Computed values

Within HSE06+D3, rhombohedral ZnGe2O2N2 in R-3m, #166 is found to have a unit-cell volume (hexagonal axes, 21 atoms) of 229.7 Å³.
rhombohedral BeZn4Se5 in R3m, #160 was studied in PET-OMAD-S (machine-learned potential), where its unit-cell volume (hexagonal axes) equals 638.4 Å³ and its number of atoms in the cell equals 30.
Within GGA-PBEsol, rhombohedral TlAg2BiCl6 in R-3, #148 is found to have a unit-cell volume (hexagonal axes) of 896.9 Å³ and a number of atoms in the cell of 30.
rhombohedral MoN in R-3m, #166 was studied in r²SCAN, where its unit-cell volume (hexagonal axes) equals 542.2 Å³ and its number of atoms in the cell equals 54.
cubic CuSnBi in F-43m, #216 was studied in BLYP, where its unit-cell volume equals 324.8 Å³ and its number of formula units Z equals 4.
Within PET-OMat-S (machine-learned potential), BeTi in Pm-3m is found to have a unit-cell volume (Z = 1) of 25.20 Å³ and a volume per atom of 12.60 Å³.
Within r2SCAN+D3(BJ), monoclinic Ga3AlBAs5 in Cm, #8 is found to have a unit-cell volume (Z = 2) of 409.6 Å³.
Within r2SCAN+D3(BJ)-ATM, orthorhombic perovskite YInO3 is found to have a unit-cell volume (20 atoms) of 256.9 Å³ and a volume per atom of 12.84 Å³.